Computed values

Calculations on laffittite (AgHgAsS3) with r2SCAN yield a vib. entropy (50 K) of 51.6 J/(mol K), a vib. entropy (100 K) of 105.0 J/(mol K), a vib. entropy (200 K) of 183.6 J/(mol K), a vib. entropy (298 K) of 237.6 J/(mol K), a vib. entropy (600 K) of 337.8 J/(mol K) and a vib. entropy (1000 K) of 413.4 J/(mol K).
Calculations on amorphous Hf50Si45Ta5 oxide with r²SCAN+rVV10 (remark: a learned potential made the glass) yield a vibrational entropy at 300 K of 2.13 k_B per atom and an energy of zero-point motion of 84.1 meV per atom.
With r2SCAN, we obtain for La2Pd6P (R-3m) an energy above the convex hull of 28 meV per atom, a cohesion energy of 4.87 eV per atom, an electronic DOS g(EF) of 0.56 per eV per atom, an unenhanced Sommerfeld coefficient γ of 11.88 mJ/(mol K²) and a mass density of 9.43 g/cc.
With r2SCAN, we obtain for Mg3AuAl3Si2 (P-62m) an energy above the convex hull of 7 meV per atom, a cohesion energy of 3.44 eV per atom, an electronic DOS g(EF) of 0.21 per eV per atom, an unenhanced Sommerfeld coefficient γ of 4.41 mJ/(mol K²), a mass density of 4.29 g/cc and a spin-orbit-corrected formation energy per atom of -0.269 eV per atom.
With r²SCAN+rVV10, we obtain for Ac4NiRhBr2 (P2/m) an energy above the convex hull of 0.0 meV per atom, a cohesion energy of 4.75 eV per atom, an electronic DOS g(EF) of 0.49 per eV per atom, an unenhanced Sommerfeld coefficient γ of 9.28 mJ/(mol K²), a mass density of 7.84 g/cc and a spin-orbit-corrected formation energy per atom of -1.110 eV per atom.
With r2SCAN, we obtain for LaZrP2 (R-3m) an energy above the convex hull of 32 meV per atom, a cohesion energy of 5.76 eV per atom, an electronic DOS g(EF) of 0.40 per eV per atom, an unenhanced Sommerfeld coefficient γ of 3.76 mJ/(mol K²) and a mass density of 5.39 g/cc.
Calculations on Ta4NiSi (I422) with a learned potential, harmonic, at constant volume, without any electrons' part, on a structure that the potential relaxed and DFT didn't yield a harmonic heat capacity at 298 K by a learned potential of 138.0 J/(mol K).
With r2SCAN, we obtain for Ca6Pt5Au (Immm) an energy above the convex hull of 31 meV per atom, a cohesion energy of 4.62 eV per atom, an electronic DOS g(EF) of 0.15 per eV per atom, an unenhanced Sommerfeld coefficient γ of 4.3 mJ/(mol K²), a mass density of 9.20 g/cc and a spin-orbit-corrected formation energy per atom of -0.867 eV per atom.
With r2SCAN, we obtain for Hf4FeAl (P4/mcc) an energy above the convex hull of 84 meV per atom, a cohesion energy of 5.77 eV per atom, an electronic DOS g(EF) of 0.72 per eV per atom, an unenhanced Sommerfeld coefficient γ of 10.20 mJ/(mol K²), a mass density of 11.34 g/cc and a spin-orbit-corrected formation energy per atom of -0.160 eV per atom.
Calculations on Zn4OS3 (P-43m) with r2SCAN yield a heat capacity at constant volume (50 K) of 43.2 J/(mol K), a heat capacity at constant volume (100 K) of 95.2 J/(mol K), a heat capacity at constant volume (200 K) of 154.4 J/(mol K), a heat capacity at constant volume (298 K) of 176.0 J/(mol K), a heat capacity at constant volume (600 K) of 193.6 J/(mol K) and a heat capacity at constant volume (1000 K) of 197.6 J/(mol K).
With PBEsol+DMFT, we obtain for PtCo2Ge4 (R-3m) a Sommerfeld coefficient γ of 9.128 mJ/(mol K²).
Calculations on YV2O6 (P-31m) with PBEsol+DMFT yield a Sommerfeld coefficient γ of 67.266 mJ/(mol K²).